Calculated properties

r²SCAN predicts that tetragonal La2ZrPt4Ge3 (lanthanum zirconium platinum germanide) (P-4m2) has a distance to the convex hull of 99 meV atom⁻¹, a crystal binding energy relative to isolated atoms of 5.84 eV atom⁻¹, an electronic density of states at the Fermi level N(EF) of 0.62 per eV per atom, a γ_bare of 14.6 mJ/(mol K²), a mass density of 11.21 g/cm³ and a ΔEf with SOC of -1.039 eV atom⁻¹.
r2SCAN+DMFT at 600 K with a fixed double counting predicts that cubic La12Co6Te (lanthanum cobalt telluride) (Im-3) has a minimum of the magnetic-ion character at the VBM and at the CBM (DMFT, 0 if gapless or if the gap is set by a wide band) of 0.00 % and an electronic heat capacity coefficient by DMFT of 68.6 mJ/(mol K²).